{"formula": "Cu3AuLi16", "sg": "I4/m", "xc": "r²SCAN+SOC", "conventional cell volume (40 atoms) [Å³]": 636.3}